Computed values

Q: What does r²SCAN+rVV10 give for monoclinic HoIn15Sb16 (Cm) (remark: 4f moments left out)?
A: The magnetization M is 0.00 Bohr magnetons per atom.

Task: estimate the rVV10 result for monoclinic Sn4ZrSTe9 (Cm).
Answer: mean density of states in a window of roughly ±0.4 eV centred on E_F 0.582 states/eV per atom

Task: estimate the r2SCAN result for AgCuPtO4 (C2/m) (at 600 K).
Answer: cubic anharmonicity of the forces at classical thermal amplitudes as a percentage of the harmonic term 22, four-phonon share of heat-carrying phonon scattering in per cent 11 and percentage contribution of tunneling to thermal conductivity 14

Q: What does PBEsol+DMFT give for monoclinic MoGeO2 (C2/m) ((010) in-plane biaxial strain of -1%)?
A: The highest long-lived on-site d-electron moment in the paramagnetic (PM) phase is 0.084 μ_B, the maximum instantaneous local moment of a d shell is 1.631 μ_B and the m*/m_band is 1.125.

Q: What does r²SCAN shifted to the HSE06 gap give for KCuSe (P63/mmc)?
A: The calculated excess of the optical onset over the energy gap is 0.00 eV, the lowest photon energy with direct absorption coefficient α_dir ≥ 10 μm⁻¹ is 2.35 eV, the optical absorption coefficient for vertical transitions at a wavelength of 589 nm is 7.2 per μm and the ideal PCE at 0.5 μm absorber thickness (direct transitions only) is 33.1 %.

Task: estimate the r2SCAN result for Hf3Ni12Zn (P4/mmm).
Answer: electric field gradient V_zz at Zn -0.06 ×10²¹ V/m², η_Q(Zn) 0.00, Zn quadrupolar coupling magnitude 0.182 MHz and highest Zn NQR frequency 0.054 MHz

Task: estimate the r2SCAN result for tetragonal Ni2FeGa (P4/mmm).
Answer: per-atom electron population of the occupied Ni(3d) states 8.8, DOS-weighted average of E − E_F over occupied Ni 3d states -2.51 eV, per-atom electron population of the occupied Fe(3d) states 6.6, DOS-weighted average of E − E_F over occupied Fe 3d states -3.39 eV, per-atom electron population of the occupied Ga(4s) states 1.3 and DOS-weighted average of E − E_F over occupied Ga 4s states -7.62 eV

Task: estimate the rVV10 result for Ge2SSeTe2 (P3m1) (on the lattice of Sn2SSeTe2).
Answer: lowest Γ-point phonon frequency excluding acoustic modes (imaginary reported as negative) -110.2 cm^-1